DFT results

KLiLaTe4 in P4/nmm | r2SCAN+rVV10 | electron occupation of the 3p subshell per potassium atom: 6.0 | K 3p-band center vs. EF (occupied states): -13.62 eV | electron occupation of the 5d subshell per lanthanum atom: 2.0 | electron occupation of the 4f subshell per lanthanum atom: 0.2 | La 4f-band center vs. EF (occupied states): -1.69 eV | electron occupation of the 5s subshell per tellurium atom: 1.8
V₁₂MnSn₃ in Pmmm | DFT (r2SCAN) | electron occupation of the 5p subshell per tin atom: 3.2 | Sn 5p-band center vs. EF (occupied states): -3.52 eV
MgZrRh₂ in P4/mmm | DFT (r2SCAN) | electron occupation of the 4d subshell per zirconium atom: 3.0 | Zr 4d-band center vs. EF (occupied states): -3.31 eV | electron occupation of the 4d subshell per rhodium atom: 8.5 | Rh 4d-band center vs. EF (occupied states): -3.00 eV
C₁₉H₁₀AuClF₄NPS in P1̄ | r2SCAN+rVV10 | electron occupation of the 2p subshell per carbon atom: 2.7 | normalized first moment of the occupied C 2p projected density of states about the VBM: -4.60 eV | electron occupation of the 3p subshell per phosphorus atom: 2.7 | normalized first moment of the occupied P 3p projected density of states about the VBM: -4.40 eV | electron occupation of the 3p subshell per sulfur atom: 3.8 | normalized first moment of the occupied S 3p projected density of states about the VBM: -3.59 eV
RbAsF₄ in P2₁ | DFT (r2SCAN) | electron occupation of the 2p subshell per fluorine atom: 5.6 | normalized first moment of the occupied F 2p projected density of states about the VBM: -3.08 eV
CaCu3Al5 in Cmcm | DFT (r2SCAN) | electron occupation of the 3d subshell per copper atom: 9.7 | Cu 3d-band center vs. EF (occupied states): -3.94 eV | electron occupation of the 3p subshell per aluminum atom: 2.5 | Al 3p-band center vs. EF (occupied states): -3.58 eV
SrLaAg₂ in Fm3̄m | DFT (r2SCAN) | electron occupation of the 5d subshell per lanthanum atom: 2.6 | La 5d-band center vs. EF (occupied states): -1.53 eV | electron occupation of the 4f subshell per lanthanum atom: 0.1 | La 4f-band center vs. EF (occupied states): -1.66 eV | electron occupation of the 4d subshell per silver atom: 9.8 | Ag 4d-band center vs. EF (occupied states): -5.01 eV
TaCuGa in I4/mmm | DFT (r2SCAN) | electron occupation of the 5d subshell per tantalum atom: 4.1 | Ta 5d-band center vs. EF (occupied states): -2.16 eV | electron occupation of the 3d subshell per copper atom: 9.7 | Cu 3d-band center vs. EF (occupied states): -3.37 eV | electron occupation of the 4s subshell per gallium atom: 1.1 | Ga 4s-band center vs. EF (occupied states): -7.42 eV